Simulation summary

crystal	space group	case	functional	result
IrCsO4	I41/a	-	harmonic phonons (r2SCAN, with PBEsol+U's Born charges)	ratio of the lowest phonon gap's upper edge to its lower (1 if there is no gap) by r2SCAN 1.7; zero-point energy by r2SCAN 51.8 meV per atom; vibrational entropy at 298 K by r2SCAN 222.0 J/(mol K); harmonic heat capacity at 298 K by r2SCAN 121.8 J/(mol K)
Fe2NbB2	I4/mmm	-	r2SCAN meta-GGA	energy above hull 45 meV/atom; cohesive energy 6.07 eV/atom; states at Fermi level 0.39 per eV per atom; unenhanced Sommerfeld coefficient 4.65 mJ/(mol K²); density 7.47 g/cm³
RhBaTeO6	P312	-	r2SCAN meta-GGA	vibrational entropy (50 K) 18.9 J/(mol K); vibrational entropy (100 K) 54.9 J/(mol K); vibrational entropy (200 K) 125.1 J/(mol K); vibrational entropy (298 K) 185.4 J/(mol K); vibrational entropy (600 K) 318.6 J/(mol K); vibrational entropy (1000 K) 427.5 J/(mol K)
PbSnFe	Ima2	-	PBEsol+DMFT	electronic heat capacity coefficient γ 63.51 mJ/(mol K²)
CaHf(BO3)2	R-3	-	r2SCAN meta-GGA	vibrational entropy (50 K) 9 J/(mol K); vibrational entropy (100 K) 38 J/(mol K); vibrational entropy (200 K) 103 J/(mol K); vibrational entropy (298 K) 160 J/(mol K); vibrational entropy (600 K) 291 J/(mol K); vibrational entropy (1000 K) 405 J/(mol K)
Al4Ni2Ca	Pnma	-	r2SCAN meta-GGA	energy above hull 122 meV/atom; cohesive energy 4.10 eV/atom; states at Fermi level 0.37 per eV per atom; unenhanced Sommerfeld coefficient 6.09 mJ/(mol K²); density 3.98 g/cm³
Fe2Mn2Ti2GeSi	P-4m2	-	r2SCAN meta-GGA	energy above hull 177 meV/atom; cohesive energy 4.52 eV/atom; states at Fermi level 0.54 per eV per atom; unenhanced Sommerfeld coefficient 10.24 mJ/(mol K²); density 6.54 g/cm³
Ga2NbSn3N2	P3m1	-	PBEsol+DMFT	electronic heat capacity coefficient γ 8.064 mJ/(mol K²)
Ba2IrNiCd4	Amm2	-	PBEsol+DMFT	electronic heat capacity coefficient γ 11.856 mJ/(mol K²)
gamma-yttrium pyrosilicate (Y2Si2O7)	-	-	r2SCAN meta-GGA	vibrational entropy (50 K) 10 J/(mol K); vibrational entropy (100 K) 43 J/(mol K); vibrational entropy (200 K) 118 J/(mol K); vibrational entropy (298 K) 184 J/(mol K); vibrational entropy (600 K) 336 J/(mol K); vibrational entropy (1000 K) 465 J/(mol K)
cobalt (Co)	P6/mmm	(0001)-oriented surface, 11.2 Å thick	PBEsol+DMFT	electronic heat capacity coefficient γ 20.66 mJ/(mol K²)
ZnBa2B6O12	P-1	-	r2SCAN meta-GGA	isochoric heat capacity (50 K) 74 J/(mol K); isochoric heat capacity (100 K) 153 J/(mol K); isochoric heat capacity (200 K) 248 J/(mol K); isochoric heat capacity (298 K) 313 J/(mol K); isochoric heat capacity (600 K) 428 J/(mol K); isochoric heat capacity (1000 K) 481 J/(mol K)
W6Mo	R-3	-	r2SCAN meta-GGA	energy above hull 4 meV/atom; cohesive energy 7.63 eV/atom; states at Fermi level 0.40 per eV per atom; unenhanced Sommerfeld coefficient 6.58 mJ/(mol K²); density 17.92 g/cm³; formation energy with spin-orbit coupling 0.006 eV/atom
Zn3Rh4Ge	R-3m	-	r2SCAN meta-GGA	energy above hull 0.0 meV/atom; cohesive energy 4.32 eV/atom; states at Fermi level 0.28 per eV per atom; unenhanced Sommerfeld coefficient 5.28 mJ/(mol K²); density 10.59 g/cm³
Zn5Ag4Mg2	Fmmm	-	r2SCAN meta-GGA	energy above hull 73 meV/atom; cohesive energy 2.07 eV/atom; states at Fermi level 0.30 per eV per atom; unenhanced Sommerfeld coefficient 7.9 mJ/(mol K²); density 6.78 g/cm³
Li2ThP2	P-3m1	-	r2SCAN meta-GGA	isochoric heat capacity (50 K) 19.5 J/(mol K); isochoric heat capacity (100 K) 54.0 J/(mol K); isochoric heat capacity (200 K) 95.5 J/(mol K); isochoric heat capacity (298 K) 110.0 J/(mol K); isochoric heat capacity (600 K) 121.0 J/(mol K); isochoric heat capacity (1000 K) 123.5 J/(mol K)